| compound | symmetry | method | unit cell volume [Å³] | number of atoms in the cell |
|---|---|---|---|---|
| cubic S3SnSr | Pm-3m, #221 | r²SCAN-L | 125.1 | 5 |